| compound | symmetry | method | result |
|---|---|---|---|
| Ge2V2O7 | C2/c | r2SCAN+U | unit cell volume 560.6 Å³; number of formula units Z 4 |
| Co3PtNi3 | P63/m | EAM (force field) | conventional cell volume 158.2 Å³; number of formula units Z 2 |